At the r2SCAN and r2SCAN+rVV10 level, La3S6Sb (Cmc21) shows a largest electronic linear electro-optic coefficient r^el of 3.82 pm/V.